First-principles data

Within DFT (PBE), Li2P3 [C2/m] is found to have a cell volume V (Z = 4) of 381.2 Å³.
As4SeS [Pc] was studied in vdW-DF-cx, where its unit cell volume equals 268.9 Å³ and its number of atoms in the cell equals 12.
PdCrO2 [C2/m] was studied in DFT (PBEsol), where its volume of the conventional unit cell equals 86.55 Å³ and its number of formula units Z equals 2.
TaSn3Se8 [P3m1] was studied in rev-vdW-DF2, where its unit cell volume (Z = 1) equals 305.4 Å³ and its volume per atom equals 25.45 Å³.
Within HSE06+D3, B15PN16 [P-3m1] is found to have a unit cell volume (64 atoms) of 645.1 Å³ and a volume per atom of 10.08 Å³.
Within MACE-MPA-0 (machine-learned potential), CdZnS2 [P-4m2] is found to have a unit cell volume of 92.16 Å³ and a number of formula units Z of 1.
Within r2SCAN+D3(BJ), Li2CdI4 [Cmmm] is found to have a cell volume of 429.2 Å³ and a number of formula units Z of 2.
Within vdW-DF3-opt2, TaMn2 [P63/mmc] is found to have a unit cell volume of 154.8 Å³ and a number of atoms in the cell of 12.